Computed values

Task: estimate the SCAN result for Pb3HgTe4 in P4/mmm (at 2 GPa) (remark: doubtful: the average over energy may be far from the value at the Fermi level itself, and can even change the other way).
Answer: near-Fermi-level density of states (DOS, window half-width ≈ 0.2 eV) 0.349 states/eV per atom

Task: estimate the PBEsol result for hexagonal YNiSi in P63/mmc.
Answer: near-Fermi-level density of states (DOS, window half-width ≈ 0.2 eV) 0.952 states/eV per atom, G_VRH 41.47 GPa, Young's modulus (Voigt–Reuss–Hill average) 110.7 GPa, C11 193.1 GPa, C12 107.3 GPa and C13 92.18 GPa

Q: What does PBEsol give for trigonal VMoSi3C5 in P3m1 (on the lattice of TaMoSi3C5)?
A: The near-Fermi-level density of states (DOS, window half-width ≈ 0.2 eV) is 0.308 states/eV per atom.

Q: What does rVV10+SOC give for trigonal ZrV2S4Se2 in P-3m1?
A: The near-Fermi-level density of states (DOS, window half-width ≈ 0.2 eV) is 0.433 states/eV per atom, the maximum local spin moment is 1.152 Bohr magnetons and the maximum on-site orbital magnetic moment (absolute value) is 0.014 Bohr magnetons.

Q: What does v2-sregTM give for cubic Cu3SbS4 in P-43m (+2.4% uniaxial strain along [111])?
A: The near-Fermi-level density of states (DOS, window half-width ≈ 0.2 eV) is 0.271 states/eV per atom.

Q: What does r2SCAN give for orthorhombic MoCr2Ge in Ama2 (-3% biaxial strain in the (010) plane)?
A: The near-Fermi-level density of states (DOS, window half-width ≈ 0.2 eV) is 0.626 states/eV per atom and the mean in-plane stress (negative in compression) is -15.29 GPa.

Q: What does SG4 give for B19 NbPt (+0.8% uniaxial strain along [001])?
A: The near-Fermi-level density of states (DOS, window half-width ≈ 0.2 eV) is 0.841 states/eV per atom, the mean Fermi speed is 4.063 10⁵ m/s, the strain energy is 1.017 meV/atom and the applied uniaxial stress (σ > 0 for tension) is 2.758 GPa.

Q: What does LDA give for cubic VRu2Ga in Fm-3m?
A: The near-Fermi-level density of states (DOS, window half-width ≈ 0.2 eV) is 0.220 states/eV per atom and the mean Fermi speed is 4.177 10⁵ m/s.

Q: What does MVS give for tetragonal Co7CuN2 in P4/mmm?
A: The near-Fermi-level density of states (DOS, window half-width ≈ 0.2 eV) is 0.716 states/eV per atom, the spin polarisation in the vicinity of the Fermi level is -80.12 % and the maximum local spin moment is 2.092 Bohr magnetons.

Q: What does MS-PBEl give for hexagonal Zr6IrSb2 in P-62m (+1.2% biaxial strain in the (0001) plane)?
A: The near-Fermi-level density of states (DOS, window half-width ≈ 0.2 eV) is 0.687 states/eV per atom.

Q: What does OFR2 give for AlBNP in Pmm2 (-1.2% uniaxial strain along [001])?
A: The near-Fermi-level density of states (DOS, window half-width ≈ 0.2 eV) is 0.158 states/eV per atom, the mean Fermi speed is 8.631 10⁵ m/s, the strain energy is 1.083 meV/atom and the applied uniaxial stress (σ > 0 for tension) is -2.328 GPa.

Task: estimate the HSEsol+SOC result for rhombohedral CoIrSi4 in R-3m.
Answer: near-Fermi-level density of states (DOS, window half-width ≈ 0.2 eV) 0.242 states/eV per atom

Q: What does PBEsol give for Co2NiIn2 in R3m?
A: The near-Fermi-level density of states (DOS, window half-width ≈ 0.2 eV) is 1.175 states/eV per atom, the spin polarisation in the vicinity of the Fermi level is -63.75 % and the maximum local spin moment is 1.509 Bohr magnetons.

Q: What does WC give for tetragonal Pd4GeSi in P4/mmm?
A: The near-Fermi-level density of states (DOS, window half-width ≈ 0.2 eV) is 0.333 states/eV per atom.

Task: estimate the HISS result for Co2CuSi2 in R3m.
Answer: near-Fermi-level density of states (DOS, window half-width ≈ 0.2 eV) 0.206 states/eV per atom

Q: What does HSE06 give for cubic V2MoCr in Fm-3m (-0.75% uniaxial strain along [110])?
A: The near-Fermi-level density of states (DOS, window half-width ≈ 0.2 eV) is 0.653 states/eV per atom and the mean Fermi speed is 6.248 10⁵ m/s.